DFT results

- rhombohedral CdAlSbTe [R3m], F_Te, Δμ at the growth limit of lowest defect ΔH_f: r2SCAN+rVV10 with HSE06 band edges formation energy with Fermi level at valence band top (charge +1) 1.11 eV, formation energy with Fermi level at valence band top (charge 0) 2.13 eV, formation energy with Fermi level at valence band top (charge -1) 2.60 eV, formation energy with Fermi level at valence band top (charge -2) 4.60 eV, formation energy with Fermi level at valence band top (charge -3) 6.91 eV
- monoclinic Ba2Si3O8 [P2_1], F_O, 2a (0.15, 0.36, 0.35), allowed μ_i giving the lowest defect ΔH_f: r2SCAN with HSE06 band edges formation energy with Fermi level at valence band top (charge +1) -1.52 eV, formation energy with Fermi level at valence band top (charge 0) 3.12 eV, formation energy with Fermi level at valence band top (charge -1) 6.17 eV
- tetragonal Ag3BiO3 [I4_1], v_Ag, Wyckoff position 8b (0.03, 0.59, 0.12), chemical potentials fixed by the host's decomposition products: r2SCAN with HSE06 band edges (remark: further charges may be stable) formation energy with Fermi level at valence band top (charge +1) 1.48 eV, formation energy with Fermi level at valence band top (charge 0) 0.96 eV, formation energy with Fermi level at valence band top (charge -1) 1.21 eV
- monoclinic LaV3O9 [P2_1/m], O_i, Δμ at the growth limit of lowest defect ΔH_f: r2SCAN with HSE06 band edges (remark: further charges may be stable) formation energy with Fermi level at valence band top (charge +2) 0.08 eV, formation energy with Fermi level at valence band top (charge +1) 1.26 eV, formation energy with Fermi level at valence band top (charge 0) 2.21 eV, formation energy with Fermi level at valence band top (charge -1) 5.18 eV, formation energy with Fermi level at valence band top (charge -2) 8.10 eV
- B-type Y2O3, O_i, Δμ at the growth limit of lowest defect ΔH_f: r2SCAN with HSE06 band edges (remark: further charges may be stable) formation energy with Fermi level at valence band top (charge +1) 1.42 eV, formation energy with Fermi level at valence band top (charge 0) 1.73 eV, formation energy with Fermi level at valence band top (charge -1) 4.19 eV, formation energy with Fermi level at valence band top (charge -2) 6.54 eV
- cubic ordered GaSb0.125As0.875 [F-43m], Sb_As, Wyckoff position 4b at (0.5, 0.5, 0.5), most favourable chemical potential limit for the defect: r2SCAN with HSE06 band edges formation energy with Fermi level at valence band top (charge 0) 0.13 eV
- Mg4TiN4 [P-1], interstitial N, in the growth that favours it most: r2SCAN with HSE06 band edges (remark: further charges may be stable) formation energy with Fermi level at valence band top (charge +1) 1.72 eV, formation energy with Fermi level at valence band top (charge 0) 2.84 eV, formation energy with Fermi level at valence band top (charge -1) 4.76 eV, formation energy with Fermi level at valence band top (charge -2) 7.60 eV
- orthorhombic BaSnS3 [Pnma], H_i, Δμ at the growth limit of lowest defect ΔH_f: r2SCAN+rVV10 with HSE06 band edges (remark: further charges may be stable) formation energy with Fermi level at valence band top (charge +1) -0.20 eV, formation energy with Fermi level at valence band top (charge -1) 3.16 eV
- cubic Y2(CO3)3 [I2_13], O_i, Δμ at the growth limit of lowest defect ΔH_f: r2SCAN with HSE06 band edges formation energy with Fermi level at valence band top (charge +2) 0.66 eV, formation energy with Fermi level at valence band top (charge +1) 0.96 eV, formation energy with Fermi level at valence band top (charge 0) 2.78 eV, formation energy with Fermi level at valence band top (charge -1) 6.98 eV, formation energy with Fermi level at valence band top (charge -2) 10.63 eV
- orthorhombic BaHgSe2 [Pmc2_1], N_Se, Wyckoff position 2b at (0.5, 0.02, 0.28), most favourable chemical potential limit for the defect: r2SCAN+rVV10 with HSE06 band edges formation energy with Fermi level at valence band top (charge +3) 4.07 eV, formation energy with Fermi level at valence band top (charge +2) 3.48 eV, formation energy with Fermi level at valence band top (charge +1) 3.83 eV, formation energy with Fermi level at valence band top (charge 0) 4.49 eV, formation energy with Fermi level at valence band top (charge -1) 5.17 eV
- tetragonal Sr3GeO5 [P4/ncc], Eu_Sr, Wyckoff position 8f (0.06, 0.94, 0.25), at the chemical potential limit most favorable to the defect: r2SCAN with HSE06 band edges formation energy with Fermi level at valence band top (charge +1) -2.24 eV, formation energy with Fermi level at valence band top (charge 0) 0.42 eV
- Ba4Nb2TeO12 [R3m], interstitial H, in the growth that favours it most: r2SCAN with HSE06 band edges formation energy with Fermi level at valence band top (charge +1) -2.06 eV, formation energy with Fermi level at valence band top (charge 0) 1.27 eV, formation energy with Fermi level at valence band top (charge -1) 3.49 eV
- orthorhombic As2O5, Mo_As, 4a position, fractional coordinates 0.12, 0.65, 0.9, equilibrated with the crystal's decomposition phases: r2SCAN with HSE06 band edges formation energy with Fermi level at valence band top (charge +1) -1.68 eV, formation energy with Fermi level at valence band top (charge 0) 1.02 eV, formation energy with Fermi level at valence band top (charge -1) 4.81 eV
- monoclinic Bi(HSeO3)(SeO3) [Cc], Pb_Bi, Δμ at the growth limit of lowest defect ΔH_f: r2SCAN+rVV10 with HSE06 band edges formation energy with Fermi level at valence band top (charge 0) 1.09 eV, formation energy with Fermi level at valence band top (charge -1) 2.34 eV
- hexagonal CaP [P-62m], C_P, crystallographic site 2e at (0, 0, 0.3), synthesis conditions most favoring the defect: r2SCAN with HSE06 band edges formation energy with Fermi level at valence band top (charge +1) 2.57 eV, formation energy with Fermi level at valence band top (charge 0) 2.90 eV, formation energy with Fermi level at valence band top (charge -1) 3.69 eV
- monoclinic YScSe3 [C2/m], v_Sc, Wyckoff position 2d (0, 0.5, 0.5), growth conditions most favorable for the defect: r2SCAN+rVV10 with HSE06 band edges (remark: further charges may be stable) formation energy with Fermi level at valence band top (charge +1) 2.66 eV, formation energy with Fermi level at valence band top (charge 0) 3.10 eV, formation energy with Fermi level at valence band top (charge -1) 3.25 eV, formation energy with Fermi level at valence band top (charge -2) 3.27 eV, formation energy with Fermi level at valence band top (charge -3) 3.57 eV
- monoclinic Cu2ZnSiTe3S [Cm], P_Si, Δμ at the growth limit of lowest defect ΔH_f: r2SCAN with HSE06 band edges formation energy with Fermi level at valence band top (charge +1) 1.34 eV, formation energy with Fermi level at valence band top (charge 0) 1.83 eV, formation energy with Fermi level at valence band top (charge -1) 2.59 eV
- orthorhombic TlAlSiO4 [Pnma], Eu_Tl, Δμ at the growth limit of lowest defect ΔH_f: r2SCAN with HSE06 band edges (remark: further charges may be stable) formation energy with Fermi level at valence band top (charge +2) -4.19 eV, formation energy with Fermi level at valence band top (charge +1) -2.65 eV
- rhombohedral CdAlAsSe [R3m], Dy_Cd, Δμ at the growth limit of lowest defect ΔH_f: r2SCAN+rVV10 with HSE06 band edges formation energy with Fermi level at valence band top (charge +1) 0.41 eV, formation energy with Fermi level at valence band top (charge 0) 2.39 eV, formation energy with Fermi level at valence band top (charge -1) 4.79 eV
- berlinite (AlPO4) [P3_121], N_O, Wyckoff position 6c at (0.16, 0.74, 0.78), growth conditions giving the defect its lowest formation energy: r2SCAN with HSE06 band edges formation energy with Fermi level at valence band top (charge 0) 2.54 eV, formation energy with Fermi level at valence band top (charge -1) 6.25 eV
- monoclinic CsSi(P2O7)F [P2_1], H_i, Δμ at the growth limit of lowest defect ΔH_f: r2SCAN with HSE06 band edges formation energy with Fermi level at valence band top (charge +1) -1.40 eV, formation energy with Fermi level at valence band top (charge 0) 3.42 eV, formation energy with Fermi level at valence band top (charge -1) 6.45 eV
- Hf2ON2 [P1], F on O's site, site 1a at 0.56 0.03 0.78, in the growth that favours it most: r2SCAN with HSE06 band edges (remark: further charges may be stable) formation energy with Fermi level at valence band top (charge +1) -1.49 eV
- monoclinic C6H5Cu2N5 [P2_1/c], v_N, 4e (0.36, 0.67, 0.88), μ_i from equilibrium with the host's decomposition phases: r2SCAN+rVV10 with HSE06 band edges (remark: further charges may be stable) formation energy with Fermi level at valence band top (charge 0) 1.36 eV, formation energy with Fermi level at valence band top (charge -1) 3.53 eV
- monoclinic BaWTeO5F2 [P2_1/c], S_F, crystallographic site 4e at (0.0, 0.67, 0.97), synthesis conditions most favoring the defect: r2SCAN with HSE06 band edges (remark: further charges may be stable) formation energy with Fermi level at valence band top (charge 0) 3.74 eV, formation energy with Fermi level at valence band top (charge -1) 5.95 eV